We ran r2SCAN on TiMo [Cmmm] and found that its volume is 16.1 A^3/atom. We ran Boltzmann equation in r2SCAN+rVV10 on Ga2Te5 [I4/m] and found that its proportion of κL due to wave-like phonon tunnelling at 300 K (Boltzmann equation, r2SCAN) is 2.00 %, its max-to-min anisotropy ratio of the phonon thermal conductivity at 300 K from r²SCAN BTE calculations is 1.68, its smallest principal value of the lattice thermal conductivity tensor at 300 K from the Boltzmann transport equation with r²SCAN is 2.54 W/(m K), its r2SCAN BTE mode-averaged phonon linewidth normalized by frequency at 300 K is 1.20 % and its r²SCAN+rVV10 κl,avg at T = 300 K is 3.1 W/(m K). When holes in Cd2Zn2TeSe3 [C2] is calculated with r2SCAN with spin–orbit coupling, the maximum PF/τ at 300 K is 6.2 ×10¹⁰ W/(m K² s), the maximum PF/τ at 600 K is 20 ×10¹⁰ W/(m K² s) and the maximum PF/τ at 900 K is 39 ×10¹⁰ W/(m K² s). When FeCoNiAl [F-43m, no. 216] is calculated with r2SCAN, the fractional change in magnetic moment per fractional change in volume is 0.43 and the bulk modulus B is 182 GPa. When CdI3 [C2, no. 5] is calculated with r2SCAN+rVV10, the compression modulus is 10 GPa. When Tl2AmP2S7 [C2/m, no. 12] is calculated with r2SCAN+rVV10, the ⟨q_Bader⟩(Tl) is 0.70 e, the ⟨q_Bader⟩(Am) is 1.81 e, the ⟨q_Bader⟩(P) is 1.54 e and the ⟨q_Bader⟩(S) is -0.90 e. When amorphous Al2O3–HfO2–La2O3–Y2O3 (22.7 mol% Al2O3, 43.8 mol% HfO2, 21.1 mol% La2O3, 12.5 mol% Y2O3) is calculated with r2SCAN+rVV10 (remark: a learned potential made the glass), the mass density is 6.317 g/cm3, the Young's modulus (Y) is 113.332 GPa, the avg. CN of cations is 5.978, the average bond length d_avg is 2.196 Å and the formation energy relative to the pure elements is -3.636 eV per atom. We ran r2SCAN+U shifted to the HSE06 gap on Co3O3(PO4) [R3m] and found that its photon energy at which the direct absorption coefficient reaches 1 μm⁻¹ is 2.97 eV, its computed absorption threshold measured from the band-gap energy is 0.05 eV, its photon energy at which the direct absorption coefficient reaches 10 μm⁻¹ is 3.29 eV, its direct optical absorption coefficient α at λ = 589 nm is 0.00 per μm and its η_max of an ideal 0.5 μm thick solar cell (direct transitions only) is 5.0 %. When Y5Si3 [P63/mcm, no. 193] is calculated with r2SCAN, the average QTAIM atomic volume of Y is 18.2 Å³ and the average QTAIM atomic volume of Si is 34.3 Å³. When a Ba3Y4O9(01-12) slab [R32, no. 155] is calculated with r2SCAN (remark: perhaps lowered by a distortion), the surface formation energy is 0.89 J/m2. When Cs2LiSrCl5 [Cmc21, no. 36] is calculated with r2SCAN+rVV10, the lithium electric field gradient (Vzz) is 0.106 ×10²¹ V/m², the EFG asymmetry (Li) is 0.45, the absolute value of the nuclear quadrupole coupling constant of lithium is 0.103 MHz, the highest nuclear quadrupole resonance frequency of lithium is 0.053 MHz, the strontium electric field gradient (Vzz) is 4.15 ×10²¹ V/m² and the EFG asymmetry (Sr) is 0.64. We ran r2SCAN+U on Sr2NiIrO6 [P1, no. 1] and found that its computed smallest direct band-gap energy Eg,dir is 0.83 eV and its computed Eg (with SOC) is 0.64 eV. When positive charge carriers (holes) in SrP2 [P21/c, no. 14] is calculated with r2SCAN with spin–orbit coupling (remark: The undoped crystal's own electrons and holes change the coefficient by 10 μV/K or more up to 10¹⁸ per cm³ at 900 K, and the second set's often at heavier doping and lower temperature too. Those values hang on the gap, and on giving electrons and holes the same relaxation time. r2SCAN usually makes a gap too narrow. HSE06 gives these bands a gap of 1.44 eV), the maximum PF/τ at 300 K is 6.5 ×10¹⁰ W/(m K² s), the maximum PF/τ at 600 K is 15 ×10¹⁰ W/(m K² s) and the maximum PF/τ at 900 K is 25 ×10¹⁰ W/(m K² s). When ZrCu6Si2 [P4/mmm, no. 123] is calculated with r2SCAN+rVV10, the ρ is 7.55 g/cm3, the decomposition energy ΔEd (compound minus competing phases) is 46 meV per atom, the E_coh is 4.75 eV per atom and the density of states at the Fermi level is 0.34 per eV per atom. When Ruddlesden–Popper Sr3Ti2O7 is calculated with LDA, the directionally averaged hole effective mass (harmonic mean) is 1.341 m_0. We ran r2SCAN on Li6CuO4 [P42/nmc, no. 137] and found that its Cu atomic magnetic moment μ(Cu) is 0.64 μ_B and its O atomic magnetic moment μ(O) is 0.08 μ_B. When PrBi2O4Br [P4/mmm] is calculated with r2SCAN with spin–orbit coupling, the intrinsic σ/τ along the a axis at 900 K is 0.0012 ×10¹⁸ per Ω m s and the relaxation-time-normalized electrical conductivity of the undoped crystal parallel to the c axis at 900 K is 0.00054 ×10¹⁸ per Ω m s. We ran r2SCAN+rVV10 on B2H6 [P21/c, no. 14] and found that its rms atomic displacement of boron per Cartesian direction at 298 K is 0.229 Å and its rms atomic displacement of hydrogen per Cartesian direction at 298 K is 0.302 Å. We ran r2SCAN+rVV10 on C14H12O8SZn [P2/c] and found that its volume is 9.6 A^3/atom. We ran HSE06 with spin–orbit coupling on electrons in HgIn4As4Se [R3m] and found that its thermopower S with 1e+18 carriers/cm³ at 300 K is -87 uV/K and its thermopower S with 1e+19 carriers/cm³ at 300 K is -33 uV/K. We ran r2SCAN on AgAuGa2Te8 [P-1] and found that its N(E) within ~0.4 eV of EF is 0.412 states/eV per atom. We ran r2SCAN on antiperovskite Y3AlC and found that its yttrium electric field gradient (Vzz) is -22.4 ×10²¹ V/m², its EFG asymmetry (Y) is 0.00, its aluminum electric field gradient (Vzz) is 0.00 ×10²¹ V/m² and its carbon electric field gradient (Vzz) is 0.00 ×10²¹ V/m². When SrMg5Si2 [Immm, no. 71] is calculated with r2SCAN, the strontium electric field gradient (Vzz) is 3.77 ×10²¹ V/m², the EFG asymmetry (Sr) is 0.12, the absolute value of the nuclear quadrupole coupling constant of strontium is 27.8 MHz, the highest nuclear quadrupole resonance frequency of strontium is 4.63 MHz, the silicon electric field gradient (Vzz) is -0.90 ×10²¹ V/m² and the EFG asymmetry (Si) is 0.16. We ran r2SCAN on La3UO6Cl3 [P63/m] and found that its √⟨u_c²⟩ of La at 298 K is 0.079 Å, its square root of the mean-square displacement (MSD) of La along an axis normal to c at 298 K is 0.083 Å, its √⟨u_c²⟩ of U at 298 K is 0.056 Å, its square root of the mean-square displacement (MSD) of U along an axis normal to c at 298 K is 0.075 Å, its √⟨u_c²⟩ of O at 298 K is 0.085 Å and its square root of the mean-square displacement (MSD) of O along an axis normal to c at 298 K is 0.094 Å. When Ba2Ag3Ga [Pmm2, no. 25] is calculated with HSE12, the wavenumber of the lowest-lying optical phonon at the Brillouin zone centre (negative if imaginary) is 57.29 cm-1. We ran r2SCAN+rVV10 on Tl2CeNp2S6 [C2/m, no. 12] and found that its opposite-spin valence band edge below the VBM is 1.05 eV and its width of the fully spin-polarized energy window above the CBM is 0.78 eV. We ran r2SCAN on Ag5Sn [R32] and found that its wavenumber of the lowest-lying optical phonon at the Brillouin zone centre (negative if imaginary) is 64.86 cm-1. We ran PBEsol on Sr2ZnPAs [Cmc21] (at 4 GPa) and found that its E_onset (α = 10 μm⁻¹) is 1.841 eV, its spectral reflectance at 589 nm is 40.02 %, its index of refraction at 589 nm is 4.282, its imaginary part of the refractive index at 589 nm is 0.810, its index of refraction at 193 nm is 1.288 and its imaginary part of the refractive index at 193 nm is 1.908. We ran SG4 on a sheet of Sb2SeTe2 [P2/m] (3 layers) and found that its surface electron affinity χ is 4.50 eV. When LaNiP [P63/mmc, no. 194] is calculated with r2SCAN, the absolute value of the nuclear quadrupole coupling constant of nickel is 32.1 MHz, the highest nuclear quadrupole resonance frequency of nickel is 16.0 MHz, the phosphorus electric field gradient (Vzz) is -2.05 ×10²¹ V/m² and the EFG asymmetry (P) is 0.00. We ran r2SCAN with spin–orbit coupling on Te2SeO7 [Pmn21, no. 31] and found that its bandgap (r2SCAN, SOC included) is 3.61 eV. When Si on Mg's site in Cu2MgSiS4 [I-42m] is calculated with r2SCAN with HSE06 band edges, the number of unpaired electrons (q = +2) is 0.00, the number of unpaired electrons (q = +1) is 1, the number of unpaired electrons (q = 0) is 0.00, the number of unpaired electrons (q = -1) is 1 and the number of unpaired electrons (q = -2) is 0.00.